Calculated properties

compound  symmetry  case  functional  remark  result
VCd2CsCl8  P-1, #2  -  r2SCAN+U+rVV10  -  cell volume per atom 27 Å³/atom
CuV2S4  Fd-3m  -  r2SCAN+rVV10  -  formation enthalpy -1.0 eV atom⁻¹
Ti4ZrCu  P4/mmm  -  DFT-r2SCAN  -  DOS within ~0.2 eV of EF 0.942 states/eV per atom; ħω_p (directional average) 3.183 eV; ħω_p,ab 3.254 eV; c-axis Drude plasma frequency 3.035 eV; directionally averaged resistivity–mean free path product 15.74 10⁻¹⁶ Ω m²; (ρλ)_ab 14.55 10⁻¹⁶ Ω m²
HfZrO4 (HZO)  Pc, #7  W-La pair (W_Hf–La_Zr), ordered alloy phase  DFT-HSE06  La_Zr–W_Hf(-7) may not be converged; some electrons of La_Zr–W_Hf(-7) may be the host's own; the host may rearrange around La_Zr–W_Hf(-7)  metastable (6-/7-) transition level above the valence band 5.50 eV; metastable (6-/7-) transition level below the conduction band 0.09 eV
ScSe2  P-3m1, #164  -  r2SCAN+rVV10  -  formation enthalpy -1.4 eV atom⁻¹
Mn5Ba2Ge4  C2/m, #12  -  DFT-r2SCAN  -  n(Ge 4p) per atom summed over filled states 3.8; occupied Ge 4p band centre relative to EF -2.30 eV
Cs2CaZn2S4  C2/m  -  PET-OMAD-S+D3(BJ) (machine-learned potential)  -  compression modulus 38 GPa
Al2CO (aluminum monoxycarbide)  Pna2_1, #33  calculated at 600 K  DFT-r2SCAN  -  force from third-order IFCs as % of that from second-order IFCs at classical thermal displacements 18; percent 4-phonon contribution to τ⁻¹ of heat-carrying phonons 10; coherence contribution to lattice thermal conductivity in percent 6